Calculated properties

Mg6AlS8 (Fm-3m, no. 225) by r2SCAN → average Bader volume of Mg 5.6 Å^3, average Bader volume of Al 4.7 Å^3, average Bader volume of S 29.6 Å^3
Zr2CoNi (P-1, no. 2) by r2SCAN → average Bader volume of Zr 14.8 Å^3, average Bader volume of Co 17.7 Å^3, average Bader volume of Ni 17.4 Å^3
Fe3Zn22 (C2/m, no. 12) by r2SCAN → average Bader volume of Fe 12.6 Å^3, average Bader volume of Zn 14.2 Å^3
Eu3MgTa2O9 (P-3m1, no. 164) by r2SCAN → average Bader volume of Eu 17.6 Å^3, average Bader volume of Mg 4.3 Å^3, average Bader volume of Ta 8.7 Å^3, average Bader volume of O 13.0 Å^3